First-principles data

cubic ZnBa$_{2}$SeO$_{6}$ (space group Fm$\bar{3}$m) was studied in PBEsol+D3(BJ), where its cell volume (Z = 4) equals 492.2 Å³.
Within PET-OMAD-S (machine-learned potential), orthorhombic TiTaSi$_{4}$ (space group Amm2) is found to have a cell volume (12 atoms) of 170.7 Å³.
tetragonal Ir$_{8}$Hg$_{8}$O$_{27}$ (space group P$\bar{4}$m2) was studied in DFT-r2SCAN, where its cell volume (43 atoms) equals 528.5 Å³.
Within MACE-MPA-0 (machine-learned potential), Cu2FeGeSe4 (space group Pmn21) (remark: not the ground state) is found to have a cell volume of 356.5 Å³, a number of atoms in the cell of 16 and a volume per atom of 22.28 Å³.
Within DFT-HSE06, trigonal Ru$_{3}$NbTaTi (space group P3m1) is found to have a cell volume (6 atoms) of 90.75 Å³ and a volume per atom of 15.12 Å³.
hexagonal Al$_{3}$PdIr$_{2}$Zr$_{3}$ (space group P$\bar{6}$2m) was studied in BLYP, where its cell volume equals 164.9 Å³ and its number of atoms in the cell equals 9.
body-centered tetragonal indium was studied in DFT-PBEsol, where its cell volume (2 atoms) equals 51.19 Å³ and its volume per atom equals 25.59 Å³.
trigonal Cd$_{2}$MgSSe$_{2}$ (space group P3m1) was studied in r2SCAN0, where its cell volume (Z = 1) equals 125.8 Å³.
Within DFT-r2SCAN, tetragonal Cu$_{2}$NiIr (space group P4mm) is found to have a cell volume of 48.07 Å³, a number of formula units Z of 1 and a volume per atom of 12.02 Å³.
trigonal MnAuCs$_{2}$Cl$_{6}$ (space group P$\bar{3}$m1) was studied in PET-OMat-S (machine-learned potential), where its cell volume equals 304.6 Å³ and its number of formula units Z equals 1.
Within MACE-MPA-0 (machine-learned potential), trigonal GeTa$_{4}$C$_{4}$Sn (space group P3m1) is found to have a cell volume (10 atoms) of 156.3 Å³.
Within LAK, HfPdAgGa (space group F-43m) is found to have a cell volume of 283.4 Å³, a number of formula units Z of 4 and a volume per atom of 17.71 Å³.
Within DFT-r2SCAN, tetragonal Co$_{2}$CeSi$_{2}$ (space group I4/mmm) is found to have a cell volume of 152.5 Å³ and a number of formula units Z of 2.
tetragonal Ni$_{6}$WGe (space group P4/mmm) was studied in DFT-r2SCAN, where its cell volume (Z = 1) equals 91.12 Å³.
Within DFT-HSE06, orthorhombic LiNaRb$_{3}$I$_{5}$ (space group Imm2) is found to have a cell volume (20 atoms) of 820.1 Å³.
hexagonal Pd$_{2}$SbTe (space group P$\bar{6}$m2) was studied in DFT-r2SCAN, where its cell volume (Z = 1) equals 85.04 Å³.
Within AM05, rock-salt magnesium sulfide (space group Fm$\bar{3}$m) is found to have a cell volume (Z = 4) of 139.5 Å³ and a volume per atom of 17.43 Å³.
Within DFT-PBEsol, hexagonal WSc$_{6}$Sb$_{2}$ (space group P$\bar{6}$2m) is found to have a cell volume of 199.4 Å³ and a number of formula units Z of 1.
Within Stillinger-Weber (force field), rhombohedral ordered CdS$_{0.6}$Se$_{0.4}$ (space group R3m) is found to have a cell volume (hexagonal axes, 30 atoms) of 778.4 Å³ and a volume per atom of 25.95 Å³.
monoclinic Cr$_{3}$O$_{5}$ (space group C2/c) was studied in DFT-r2SCAN, where its cell volume (32 atoms) equals 313.9 Å³.
Al2B3N4As (space group Imm2) was studied in DFT-PBEsol, where its cell volume (Z = 2) equals 181.1 Å³.
Within r2SCAN+U+rVV10, hexagonal RbMnCl3 (space group P63/mmc) is found to have a cell volume of 777.9 Å³ and a number of formula units Z of 6.
trigonal PbAlO$_{3}$ (space group P$\bar{3}$1m) was studied in DFT-PBEsol, where its cell volume (10 atoms) equals 149.8 Å³.
Within DFT-HSE06, PdGe2 (space group Cmce) is found to have a cell volume (24 atoms) of 415.0 Å³.
Within r2SCAN+rVV10, rhombohedral GeSb$_{2}$S$_{4}$ (space group R3m) is found to have a cell volume (hexagonal axes, 21 atoms) of 489.5 Å³.
triclinic AuPb$_{2}$I$_{7}$ (space group P$\bar{1}$) was studied in DFT-r2SCAN, where its cell volume (Z = 1) equals 409.9 Å³ and its volume per atom equals 40.99 Å³.
cubic CuPt$_{7}$ (space group Fm$\bar{3}$m) was studied in PET-OMat-S (machine-learned potential), where its cell volume equals 485.6 Å³ and its number of formula units Z equals 4.
cubic CuRu$_{7}$ (space group Fm$\bar{3}$m) was studied in DFT-r2SCAN, where its cell volume equals 430.1 Å³ and its number of atoms in the cell equals 32.
Within DFT-PBEsol, trigonal InPdNiAu (space group P3m1) is found to have a cell volume (Z = 1) of 63.40 Å³.
Within DFT (LDA), tetragonal CuO (cupric oxide) (space group P4/nmm) is found to have a cell volume of 43.34 Å³ and a number of atoms in the cell of 4.
Within PBE+D3(BJ), InTe (space group R3m) is found to have a cell volume (hexagonal axes, 12 atoms) of 422.2 Å³.
monoclinic VCoY$_{2}$N$_{4}$ (space group P2$_{1}$/c) was studied in DFT-r2SCAN, where its cell volume equals 372.2 Å³ and its number of formula units Z equals 4.